GeSSe3Sr3 (space group R3m)
functional: r2SCAN+rVV10
unit cell volume (hexagonal axes, 24 atoms): 689.0 Å³

BaF6Kr2 (space group C2/m)
functional: r²SCAN
unit cell volume: 378.2 Å³
number of formula units Z: 2
volume per atom: 21.01 Å³

CsAu (space group P-62m)
functional: r²SCAN
unit cell volume: 254.2 Å³
number of formula units Z: 3

iridium(IV) oxide (space group P-3m1)
functional: r2SCAN+rVV10
unit cell volume: 34.29 Å³
number of atoms in the cell: 3

CCl2N2S2 (space group Cmcm)
functional: r2SCAN+D4
unit cell volume (28 atoms): 551.6 Å³

Pt4Si (space group I4/m)
functional: PBEsol
unit cell volume (10 atoms): 149.0 Å³

CuIr (space group P4mm)
functional: HSE12
unit cell volume (6 atoms): 78.38 Å³

C4Hf3V (space group Pm-3m)
functional: LDA
unit cell volume: 89.41 Å³
number of atoms in the cell: 8

N4Si2V (space group P6_3/mmc)
functional: r²SCAN
unit cell volume: 142.1 Å³
number of formula units Z: 2

LiORbS (space group P3m1)
functional: PBE
unit cell volume: 187.7 Å³
number of atoms in the cell: 8

CrFe3NiPd (space group R3m)
functional: PET-OMat-S (machine-learned potential)
unit cell volume (hexagonal axes, Z = 3): 224.8 Å³
volume per atom: 12.49 Å³

S3SnTeW (space group P-6m2)
functional: PBE+D3(BJ)
unit cell volume (12 atoms): 252.9 Å³
volume per atom: 21.08 Å³